{"compound": "BaCuSF (barium copper sulfur fluoride)", "space_group": "P4/nmm", "method": "rVV10", "volume of the unit cell [Å³]": 155.4, "number of formula units Z": 2, "volume per atom [Å³]": 19.42}
{"compound": "In3BP3As", "space_group": "R3m", "method": "DFT-HSE06", "volume of the unit cell (hexagonal axes, 24 atoms) [Å³]": 547.4}
{"compound": "BaTl2Se", "space_group": "P4/mmm", "method": "r²SCAN+rVV10", "volume of the unit cell (12 atoms) [Å³]": 400.2}
{"compound": "Sr2La", "space_group": "P4/nmm", "method": "DFT-r2SCAN", "volume of the unit cell (6 atoms) [Å³]": 300.1}
{"compound": "CeGeOSe2", "space_group": "P21/m", "method": "DFT-r2SCAN", "volume of the unit cell [Å³]": 205.9, "number of formula units Z": 2, "volume per atom [Å³]": 20.59}
{"compound": "Mn2Al", "space_group": "Cmcm", "method": "DFT-r2SCAN", "volume of the unit cell (12 atoms) [Å³]": 170.2}
{"compound": "Y2GaGe", "space_group": "Cmcm", "method": "DFT-r2SCAN", "volume of the unit cell [Å³]": 403.0, "number of formula units Z": 4}
{"compound": "Sb2O3 (antimony trioxide)", "space_group": "Ama2", "method": "r²SCAN+rVV10", "volume of the unit cell [Å³]": 363.0, "number of atoms in the cell": 20, "volume per atom [Å³]": 18.15}